First-principles data

sulvanite Cu3NbS4 in P-43m, (100) surface by r²SCAN+rVV10 (remark: may be polar) => E_surf 0.84 J/m2